DFT results

[r2SCAN meta-GGA] CaY₂GaO (space group P4/mmm, #123): colour CIELAB (L*) = 79, colour CIELAB (a*) = -3, colour CIELAB (b*) = 4, colour CIELAB (C*) = 5
[r2SCAN meta-GGA] ZrTaGe₂Sb₂ (space group P4mm, #99): absorption of a small sphere in water (400 to 700 nm) = 7.3 μm²/μm³, absorption of a small sphere in water (700 to 1350 nm) = 4.1 μm²/μm³
[r2SCAN+rVV10] NiZr₂Te₄ (space group Cm, #8): elastic constant (C44) = 46.0 GPa, elastic constant (C55) = 42.4 GPa, elastic constant (C66) = 24.7 GPa, elastic constant (C15) = -5.6 GPa, elastic constant (C25) = 6.0 GPa, elastic constant (C35) = -4.6 GPa
[PBEsol+U] Sr2MnZrO6 (space group Fm-3m) (remark: has imaginary modes; without LO-TO splitting): highest zone-center phonon frequency = 818 cm⁻¹
[DFT-LDA] Mn₂SnS₄ (space group Cmmm, #65): volume = 18.1 Å³ per atom
[r2SCAN meta-GGA] La2RhPtZn4 (space group Amm2): bulk modulus = 77 GPa
[r2SCAN with HSE06 band edges] stannite CuZn₂InS₄, Zn on the In site (Zn_In) (remark: further charges may be stable): transition level above valence band (0/-1) = 0.39 eV, transition level below conduction band (0/-1) = 1.66 eV
[r2SCAN+U] La₁₆AgNi₇O₃₂ (space group P-1, #2) (remark: the magnetic order is undecided): net magnetic moment = 0.02 μB per atom
[r2SCAN+rVV10] C₅H₅BrN₂ (space group P2₁/c, #14): field gradient Vzz (Br) = 72.3 ×10²¹ V/m², field gradient's asymmetry (Br) = 0.06, quadrupole coupling size (Br) = 539 MHz, highest NQR line (Br) = 270 MHz
[r2SCAN+rVV10] RbBaPS₄ (space group Pnma, #62): mean Bader basin volume (Rb) = 28.8 Å³, mean Bader basin volume (Ba) = 26.1 Å³, mean Bader basin volume (P) = 9.8 Å³, mean Bader basin volume (S) = 32.0 Å³
[r2SCAN meta-GGA] hcp Ni (space group P6₃/mmc, #194): interband ε2 (0.5 eV) = 39, interband ε2 (0.75 eV) = 29, interband ε2 (1 eV) = 30, interband ε2 (1.25 eV) = 43, interband ε2 (1.5 eV) = 35, interband ε2 (2 eV) = 20
[r2SCAN meta-GGA] Pt5InTe (space group P4/mmm): mean Bader basin volume (Pt) = 18.5 Å³, mean Bader basin volume (In) = 12.7 Å³, mean Bader basin volume (Te) = 18.9 Å³
[r2SCAN meta-GGA] Pd₃Au (space group I4/mmm, #139): density of states within about 0.2 eV of the Fermi level = 1.526 states/eV per atom, mean Fermi velocity = 2.376 10⁵ m/s
[r2SCAN meta-GGA] La₂Pd₉Al₁₆ (space group Immm, #71): interband ε2 (3 eV) = 13, interband ε2 (5 eV) = 6.5
[r2SCAN+rVV10] NbIr₃(100) deposited on B₄C(010): shortest distance across = 2.08 Å
[r2SCAN meta-GGA] NbMnNiPt (space group Pmmm, #47) (remark: metallic, and in good metals electrons carry most of the heat): bulk over shear modulus = 1.84, longitudinal sound speed = 5.28 km/s, transverse sound speed = 2.96 km/s, mean sound speed = 3.30 km/s, Debye temperature = 407 K, minimum lattice thermal conductivity = 1.1 W/(m K)
[r2SCAN+U+rVV10] FeIrBr₆ (space group P-31c, #163), absolute temperature 600 K: frequency below which heat is carried in 100 nm grains (50%) = 37 cm-1, frequency below which heat is carried in 100 nm grains (90%) = 79 cm-1
[HSE12s] Cd₆SnO₈ (space group Fm-3m, #225), external pressure of 2 GPa: theoretical smallest direct gap = 1.792 eV
[r2SCAN meta-GGA] NaAg₂Zn₃ (space group P6/mmm, #191): shear modulus = 28 GPa, Young's modulus = 73 GPa
[r2SCAN meta-GGA] Y₂Ga₂Ge (space group C2/m, #12): mean Bader charge (Y) = 1.57 e, mean Bader charge (Ga) = -0.94 e, mean Bader charge (Ge) = -1.27 e
[HSE06 hybrid DFT] wurtzite ZnO (space group P6₃mc, #186), interstitial vanadium diffusion, q=+2, unpaired electrons: 3 (remark: In r2SCAN a form with the displaced host atom further from the guest, or the host further rearranged, lies up to 0.2 eV below the lowest compact form; At the lowest form or the saddle a carrier is only weakly bound, and spreads over much of the supercell): migration barrier (within the (0 0 1) plane) = 1.11 eV
[r2SCAN meta-GGA] SrSn₂Se₃ (space group Immm, #71), uniaxial ε_[010] = +2.4%, ε_⊥ = 0: energy relative to the unstrained cell = 5.623 meV/atom, uniaxial stress, positive in tension = 2.547 GPa
[r2SCAN+rVV10 with HSE06 band edges] Cd₂Sn₂SbP₃ (space group C2, #5), Nb-for-Sn substitution (Nb_Sn), optimal growth conditions for forming the defect: formation energy with Fermi level in mid gap = 2.20 eV
[r2SCAN+U] CuAs₂O₆ (space group C2/m, #12): electrons per atom (filled shells, O 2p) = 5.0, band centre from the valence band top (filled shells, O 2p) = -2.93 eV